Calculated properties

* hafnium dodecaboride (Fm-3m): r²SCAN TCR at 300 K 0.37 % per K, ρ(77 K) 6.0 μΩ cm, lowest 8 nm nanowire resistivity among the three axes at 300 K 39 μΩ cm, 300 K current-weighted mean free path of conduction electrons 4.5 nm, τ_Drude (300 K) 3.7 fs, κel at 300 K from the Wiedemann–Franz relation 25 W m-1 K-1
* LaZn2Al2 (I4/mmm): r²SCAN TCR at 300 K 0.37 % per K, ρ(77 K) 2.1 μΩ cm, lowest 8 nm nanowire resistivity among the three axes at 300 K 33 μΩ cm, 300 K current-weighted mean free path of conduction electrons 13 nm, τ_Drude (300 K) 15 fs, κel at 300 K from the Wiedemann–Franz relation 53 W m-1 K-1